Computed values

Formula	Space group	Functional	Remark	Result
monoclinic Ni6Ag2CoCu3Sn4	Cm	DFT (r2SCAN)	doubtful	volume of the unit cell (32 atoms) 446.6 Å³
tetragonal CaSc2In4	I4/mmm	DFT-PBEsol	-	cell volume V 336.5 Å³; number of formula units Z 2; volume per atom 24.04 Å³
orthorhombic In3Ga13	Pmm2	DFT (r2SCAN)	-	unit-cell volume 318.4 Å³; number of formula units Z 1; volume per atom 19.90 Å³
trigonal Pt3Cu2	P-3m1	SevenNet-l3i5 (machine-learned potential)	-	unit cell volume 71.73 Å³; number of atoms in the cell 5
thortveitite-type Y2Si2O7	-	PET-MAD-S 1.6 (machine-learned potential)	-	unit-cell volume 286.9 Å³; number of formula units Z 2; volume per atom 13.04 Å³
monoclinic Sc8Te11Se	C2	DFT (r2SCAN)	-	cell volume V 1197 Å³; number of formula units Z 2
tetragonal Ta2VW3	P4/mmm	MACE-MPA-0 (machine-learned potential)	-	unit-cell volume 98.18 Å³; number of atoms in the cell 6
WMo3Ir2Pt2	Pmm2	DFT-PBEsol	-	conventional cell volume 117.9 Å³; number of formula units Z 1; volume per atom 14.73 Å³
cotunnite-type SrH2	Pnma	DFT-PBE	-	cell volume 179.0 Å³; number of atoms in the cell 12
rhombohedral CoNiO2	R-3m	DFT-PBEsol	-	cell volume (hexagonal axes) 105.5 Å³; number of atoms in the cell 12
orthorhombic TbPt2CuGa2	Cmmm	DFT (r2SCAN)	-	volume of the conventional unit cell (Z = 2) 202.6 Å³
tetragonal RuWN2	P4/mmm	MACE-MPA-0 (machine-learned potential)	-	cell volume V 40.17 Å³; number of atoms in the cell 4; volume per atom 10.04 Å³
tetragonal CsRbVF2Br4	I-4m2	MACE-MPA-0+D3(BJ) (machine-learned potential)	doubtful: it relaxed to a cell whose proportions differ from the given one's by over 8%	conventional cell volume (Z = 2) 562.2 Å³
tetragonal V2Pt3Zn	P4/mmm	r2SCAN+SOC	-	volume of the conventional unit cell (6 atoms) 84.23 Å³; volume per atom 14.04 Å³
tetragonal FeAl	P4/mmm	DFT (r2SCAN)	-	unit cell volume (2 atoms) 25.26 Å³
tetragonal Y5In	P4/mmm	DFT (r2SCAN)	-	cell volume V (6 atoms) 187.5 Å³
orthorhombic Ni7Cu5	Pmm2	DFT (r2SCAN)	-	unit cell volume (12 atoms) 130.2 Å³
TaNb3N4	Imm2	DFT-PBEsol	-	cell volume (16 atoms) 167.0 Å³; volume per atom 10.44 Å³
cubic diamond (C)	-	HISS	-	cell volume (8 atoms) 43.92 Å³
tetragonal Zn3SnS4	I-42m	hybrid DFT (HSE06)	-	unit cell volume (16 atoms) 366.9 Å³
HP3-SiS2	-	DFT-PBEsol	-	cell volume (12 atoms) 260.0 Å³; volume per atom 21.66 Å³
alpha-Ti	-	DFT-PBE	-	cell volume (2 atoms) 34.77 Å³
WMoS4	P-6m2	PET-OMAD-S+D3(BJ) (machine-learned potential)	-	conventional cell volume 98.43 Å³; number of formula units Z 1
AlN	F-43m	RPBE	-	cell volume 86.10 Å³; number of atoms in the cell 8
Sn5Si3	P-43m	BLYP	-	volume of the conventional unit cell 257.2 Å³; number of formula units Z 1
CaLaCu2Si4	Amm2	hybrid DFT (HSE06)	-	unit cell volume 291.2 Å³; number of atoms in the cell 16
Li4LaNbN4	P2/m	DFT-PBEsol	-	unit cell volume (10 atoms) 110.9 Å³; volume per atom 11.09 Å³
orthorhombic TiW2MoSi8	Cmmm	DFT (r2SCAN)	-	volume of the unit cell (24 atoms) 324.3 Å³
orthorhombic YSc3InN5	Imm2	PET-OMAD-S (machine-learned potential)	-	volume of the conventional unit cell 241.3 Å³; number of formula units Z 2
LiCoN	Pmma	DFT (r2SCAN)	-	unit cell volume (Z = 2) 64.08 Å³
Ba3B6Sn2O16	P-1	DFT-PBEsol	-	cell volume V (Z = 1) 333.8 Å³; volume per atom 12.36 Å³
trigonal CuSbPI	P3m1	optB88-vdW	-	volume of the conventional unit cell 100.7 Å³; number of formula units Z 1